{"formula": "Na2MgGeO4", "sg": "Pc", "xc": "derived from the RPA on the volume (on PBEsol's orbitals)", "ρ_RPA [g/cm3]": 3.204}
{"formula": "hafnium niobium carbide (HfNbC2)", "sg": "R-3m", "xc": "derived from the RPA on the volume (on r2SCAN's orbitals)", "ρ_RPA [g/cm3]": 10.49}
{"formula": "KLi2(OH)3", "sg": "P21/m", "xc": "derived from the RPA on the volume (on r2SCAN's orbitals)", "ρ_RPA [g/cm3]": 2.02}